r2SCAN+U gives AlNiO6Te (P42nm) a mass per unit volume of 5.75 g/cm³.
r2SCAN+rVV10 gives glassy aluminum calcium phosphorus oxide (Ca/(Al+Ca+P) = 0.19, P/(Al+Ca+P) = 0.16) (remark: a learned potential made the glass) a mass density ρm of 2.877 g/cm³, an elastic modulus of 95.421 GPa, an average cation coordination of 4.629, an average bond length of 1.914 Å and a per-atom formation energy of -3.124 eV per atom.
DFT (r2SCAN) gives C4Ga4Ge (P63mc) a mass per unit volume of 6.01 g/cm³, an E_compound − E_competing phases of 463 meV/atom and an atomization energy per atom of 4.61 eV per atom.
DFT (r2SCAN) predicts that the yttrium gallium sulfide YGaS2 (R-3m) has a mass per unit volume of 3.86 g/cm³, an E_compound − E_competing phases of 176 meV/atom and an atomization energy per atom of 4.74 eV per atom.
DFT (r2SCAN) predicts that a-Fe-B-Zr (15 at.% B and 11 at.% Zr, balance Fe) (remark: a learned potential made the glass) has a mass density ρm of 7.302 g/cm³ and a per-atom formation energy of 0.005 eV per atom.
r2SCAN+rVV10 gives CuFeKrNiS4 (C2/m) a mass per unit volume of 4.07 g/cm³, an E_compound − E_competing phases of 84 meV/atom, an atomization energy per atom of 3.65 eV per atom and a total density of states (TDOS) at EF of 0.31 per eV per atom.
r2SCAN+rVV10 predicts that amorphous Si56Al35Zr9 oxynitride with 34% N (remark: a learned potential made the glass) has a dens. of 3.12 g/cm³.
PBE0 predicts that Ba15F24O4Sn (Cm) has a mass per unit volume of 4.72 g/cm³ and an E_compound − E_competing phases of 80 meV/atom.
DFT (r2SCAN) gives Hg2K2Sb2SeTe5 (Pmn21) a mass per unit volume of 5.30 g/cm³, an E_compound − E_competing phases of 20 meV/atom and an atomization energy per atom of 2.30 eV per atom.
Experiment gives KBF4 (Pnma) a density of 2.55 g/cm³ (298 K). DFT (r2SCAN) gives KBF4 (P213) a mass per unit volume of 2.54 g/cm³ and an atomization energy per atom of 4.99 eV per atom.
r2SCAN+rVV10 predicts that BrI2Zr (Cmcm) has a mass per unit volume of 4.91 g/cm³.
DFT (PBEsol) gives Na2TaBiSe6 (R-3) a mass per unit volume of 5.854 g/cm³, a mean NN distance of 2.636 Å, a lattice parameter a of 7.520 Å, a cell parameter along the c axis of 15.81 Å and an avg. NN distance at the Se site (3 neighbors) of 2.756 Å.
r2SCAN+rVV10 gives F6H6O2Ti (P41212) a mass per unit volume of 2.36 g/cm³, an E_compound − E_competing phases of 1 meV/atom and an atomization energy per atom of 4.12 eV per atom.
DFT (r2SCAN) predicts that the barium nickel arsenide BaNiAs2 (Fmm2) has a mass per unit volume of 6.06 g/cm³.
r2SCAN+rVV10 gives glassy Se-Te-Ge (33 at.% Te and 28 at.% Ge, balance Se) (remark: a learned potential made the glass) a mass density ρm of 4.730 g/cm³, an elastic modulus of 17.692 GPa, an average CN of 2.587, an average bond length of 2.506 Å and a per-atom formation energy of -0.087 eV per atom.
DFT (r2SCAN) gives the copper tantalum telluride Cu3TaTe4 (P-43m) a mass per unit volume of 6.91 g/cm³, an E_compound − E_competing phases of -91 meV/atom and an atomization energy per atom of 3.92 eV per atom.